Computed values

PBEsol gives the strontium zinc oxide Sr2ZnO3 (C2/c, No. 15) a volume of the conventional unit cell (Z = 8) of 711.5 Å³.